DFT results

At the DFT-r2SCAN level, orthorhombic Si4 Th1 Y2 (#71) shows a bare plasma frequency ωpl of 3.57 eV, a r.m.s. Fermi speed of 5.45 ×10⁵ m/s, an electrical resistivity times electron MFP of 22.2 ×10⁻¹⁶ Ω m², a minimum plasma frequency of 2.93 eV, a largest principal plasma frequency of 4.46 eV and a ρλ product along the best axis of 14.1 ×10⁻¹⁶ Ω m².

According to DFT-r2SCAN, Y3Ag2Ga3 (Cmcm) has a bare plasma frequency ωpl of 3.05 eV, a r.m.s. Fermi speed of 3.94 ×10⁵ m/s, an electrical resistivity times electron MFP of 22.4 ×10⁻¹⁶ Ω m², a minimum plasma frequency of 2.25 eV, a largest principal plasma frequency of 3.81 eV and a ρλ product along the best axis of 14.7 ×10⁻¹⁶ Ω m².

At the r2SCAN+rVV10 level, rhombohedral Ge3 Pt1 Te4 Y8 (#166) shows a bare plasma frequency ωpl of 1.74 eV, a r.m.s. Fermi speed of 2.97 ×10⁵ m/s, an electrical resistivity times electron MFP of 51.4 ×10⁻¹⁶ Ω m², a minimum plasma frequency of 1.72 eV, a largest principal plasma frequency of 1.77 eV and a ρλ product along the best axis of 48.1 ×10⁻¹⁶ Ω m².

At the DFT-r2SCAN level, monoclinic As4 Ni4 Ti3 (#6) shows a bare plasma frequency ωpl of 1.03 eV, a r.m.s. Fermi speed of 1.79 ×10⁵ m/s, an electrical resistivity times electron MFP of 87.8 ×10⁻¹⁶ Ω m², a minimum plasma frequency of 0.85 eV, a largest principal plasma frequency of 1.14 eV and a ρλ product along the best axis of 68.7 ×10⁻¹⁶ Ω m².

According to DFT-r2SCAN, monoclinic Cu1 Pd1 Y1 (#12) has a bare plasma frequency ωpl of 4.26 eV, a r.m.s. Fermi speed of 5.36 ×10⁵ m/s, an electrical resistivity times electron MFP of 15.5 ×10⁻¹⁶ Ω m², a minimum plasma frequency of 3.94 eV, a largest principal plasma frequency of 4.72 eV and a ρλ product along the best axis of 12.7 ×10⁻¹⁶ Ω m².

According to DFT-r2SCAN, SrMg5Pd2 (Immm) has a bare plasma frequency ωpl of 5.43 eV, a r.m.s. Fermi speed of 7.05 ×10⁵ m/s, an electrical resistivity times electron MFP of 12.9 ×10⁻¹⁶ Ω m², a minimum plasma frequency of 5.03 eV, a largest principal plasma frequency of 5.70 eV and a ρλ product along the best axis of 11.7 ×10⁻¹⁶ Ω m².

At the DFT-r2SCAN level, orthorhombic Al1 Ca1 Mg1 (#38) shows a bare plasma frequency ωpl of 3.58 eV, a r.m.s. Fermi speed of 4.98 ×10⁵ m/s, an electrical resistivity times electron MFP of 20.7 ×10⁻¹⁶ Ω m², a minimum plasma frequency of 2.70 eV, a largest principal plasma frequency of 4.14 eV and a ρλ product along the best axis of 16.5 ×10⁻¹⁶ Ω m².

According to r2SCAN+rVV10, monoclinic Ir1 Mn1 Se4 (#10) has a bare plasma frequency ωpl of 2.46 eV, a r.m.s. Fermi speed of 3.43 ×10⁵ m/s, an electrical resistivity times electron MFP of 29.7 ×10⁻¹⁶ Ω m², a minimum plasma frequency of 2.02 eV, a largest principal plasma frequency of 2.77 eV and a ρλ product along the best axis of 25.0 ×10⁻¹⁶ Ω m².

At the DFT-r2SCAN level, orthorhombic Cu8 Ga1 Ge2 (#71) shows a bare plasma frequency ωpl of 6.05 eV, a r.m.s. Fermi speed of 8.20 ×10⁵ m/s, an electrical resistivity times electron MFP of 11.8 ×10⁻¹⁶ Ω m², a minimum plasma frequency of 5.48 eV, a largest principal plasma frequency of 6.79 eV and a ρλ product along the best axis of 9.48 ×10⁻¹⁶ Ω m².

According to DFT-r2SCAN, tetragonal Ir1 Mo1 Zr2 (#123) has a bare plasma frequency ωpl of 5.43 eV, a r.m.s. Fermi speed of 5.27 ×10⁵ m/s, an electrical resistivity times electron MFP of 9.85 ×10⁻¹⁶ Ω m², a minimum plasma frequency of 5.04 eV, a largest principal plasma frequency of 6.16 eV and a ρλ product along the best axis of 7.40 ×10⁻¹⁶ Ω m².

At the r2SCAN+rVV10 level, tetragonal Te4 V2 Zn1 (#141) shows a bare plasma frequency ωpl of 0.85 eV, a r.m.s. Fermi speed of 2.28 ×10⁵ m/s, an electrical resistivity times electron MFP of 174 ×10⁻¹⁶ Ω m², a minimum plasma frequency of 0.80 eV, a largest principal plasma frequency of 0.96 eV and a ρλ product along the best axis of 146 ×10⁻¹⁶ Ω m².

At the DFT-r2SCAN level, hexagonal Ag7 La2 Mg12 (#174) shows a bare plasma frequency ωpl of 3.99 eV, a r.m.s. Fermi speed of 5.08 ×10⁵ m/s, an electrical resistivity times electron MFP of 17.4 ×10⁻¹⁶ Ω m², a minimum plasma frequency of 3.47 eV, a largest principal plasma frequency of 4.87 eV and a ρλ product along the best axis of 11.8 ×10⁻¹⁶ Ω m².

According to DFT-r2SCAN, rhombohedral Ir1 Pd2 Sc4 (#166) has a bare plasma frequency ωpl of 3.45 eV, a r.m.s. Fermi speed of 4.94 ×10⁵ m/s, an electrical resistivity times electron MFP of 20.9 ×10⁻¹⁶ Ω m², a minimum plasma frequency of 3.24 eV, a largest principal plasma frequency of 3.56 eV and a ρλ product along the best axis of 19.7 ×10⁻¹⁶ Ω m².

According to DFT-r2SCAN, orthorhombic Ag1 Mg5 Pd2 (#55) has a bare plasma frequency ωpl of 6.10 eV, a r.m.s. Fermi speed of 8.97 ×10⁵ m/s, an electrical resistivity times electron MFP of 12.6 ×10⁻¹⁶ Ω m², a minimum plasma frequency of 5.83 eV, a largest principal plasma frequency of 6.52 eV and a ρλ product along the best axis of 11.5 ×10⁻¹⁶ Ω m².

According to DFT-r2SCAN, KNa6Au4 (P-6m2) has a bare plasma frequency ωpl of 3.21 eV, a r.m.s. Fermi speed of 5.11 ×10⁵ m/s, an electrical resistivity times electron MFP of 26.0 ×10⁻¹⁶ Ω m², a minimum plasma frequency of 3.08 eV, a largest principal plasma frequency of 3.27 eV and a ρλ product along the best axis of 25.9 ×10⁻¹⁶ Ω m².

At the DFT-r2SCAN level, orthorhombic Ag2 Sr1 (#74) shows a bare plasma frequency ωpl of 4.51 eV, a r.m.s. Fermi speed of 7.63 ×10⁵ m/s, an electrical resistivity times electron MFP of 19.0 ×10⁻¹⁶ Ω m², a minimum plasma frequency of 4.07 eV, a largest principal plasma frequency of 4.95 eV and a ρλ product along the best axis of 16.1 ×10⁻¹⁶ Ω m².

At the DFT-r2SCAN level, rhombohedral C1 N3 Sc8 (#166) shows a bare plasma frequency ωpl of 3.32 eV, a r.m.s. Fermi speed of 3.47 ×10⁵ m/s, an electrical resistivity times electron MFP of 15.6 ×10⁻¹⁶ Ω m², a minimum plasma frequency of 1.81 eV, a largest principal plasma frequency of 3.86 eV and a ρλ product along the best axis of 11.5 ×10⁻¹⁶ Ω m².

At the DFT-r2SCAN level, LaTaSe3 (C2/m) shows a bare plasma frequency ωpl of 1.90 eV, a r.m.s. Fermi speed of 3.13 ×10⁵ m/s, an electrical resistivity times electron MFP of 46.5 ×10⁻¹⁶ Ω m², a minimum plasma frequency of 0.85 eV, a largest principal plasma frequency of 2.73 eV and a ρλ product along the best axis of 24.7 ×10⁻¹⁶ Ω m².

At the DFT-r2SCAN level, tetragonal Fe2 Sc3 Zn1 (#123) shows a bare plasma frequency ωpl of 4.15 eV, a r.m.s. Fermi speed of 4.44 ×10⁵ m/s, an electrical resistivity times electron MFP of 13.9 ×10⁻¹⁶ Ω m², a minimum plasma frequency of 3.42 eV, a largest principal plasma frequency of 4.48 eV and a ρλ product along the best axis of 11.7 ×10⁻¹⁶ Ω m².

At the DFT-r2SCAN level, monoclinic As3 S2 Sn1 Y6 (#12) shows a bare plasma frequency ωpl of 3.20 eV, a r.m.s. Fermi speed of 6.52 ×10⁵ m/s, an electrical resistivity times electron MFP of 32.8 ×10⁻¹⁶ Ω m², a minimum plasma frequency of 2.87 eV, a largest principal plasma frequency of 3.56 eV and a ρλ product along the best axis of 26.2 ×10⁻¹⁶ Ω m².

According to DFT-r2SCAN, orthorhombic Al3 Ta1 Ti2 (#65) has a bare plasma frequency ωpl of 4.94 eV, a r.m.s. Fermi speed of 5.09 ×10⁵ m/s, an electrical resistivity times electron MFP of 10.7 ×10⁻¹⁶ Ω m², a minimum plasma frequency of 4.63 eV, a largest principal plasma frequency of 5.26 eV and a ρλ product along the best axis of 9.96 ×10⁻¹⁶ Ω m².

At the DFT-r2SCAN level, orthorhombic Hf4 N2 Rh1 (#63) shows a bare plasma frequency ωpl of 3.55 eV, a r.m.s. Fermi speed of 4.31 ×10⁵ m/s, an electrical resistivity times electron MFP of 17.9 ×10⁻¹⁶ Ω m², a minimum plasma frequency of 2.12 eV, a largest principal plasma frequency of 4.60 eV and a ρλ product along the best axis of 11.1 ×10⁻¹⁶ Ω m².

According to DFT-r2SCAN, hexagonal Co1 In2 Mg6 (#189) has a bare plasma frequency ωpl of 3.93 eV, a r.m.s. Fermi speed of 5.86 ×10⁵ m/s, an electrical resistivity times electron MFP of 20.3 ×10⁻¹⁶ Ω m², a minimum plasma frequency of 3.79 eV, a largest principal plasma frequency of 4.18 eV and a ρλ product along the best axis of 18.7 ×10⁻¹⁶ Ω m².

At the DFT-r2SCAN level, monoclinic In1 Pd3 Pt4 (#12) shows a bare plasma frequency ωpl of 4.50 eV, a r.m.s. Fermi speed of 3.38 ×10⁵ m/s, an electrical resistivity times electron MFP of 9.69 ×10⁻¹⁶ Ω m², a minimum plasma frequency of 4.07 eV, a largest principal plasma frequency of 5.02 eV and a ρλ product along the best axis of 8.09 ×10⁻¹⁶ Ω m².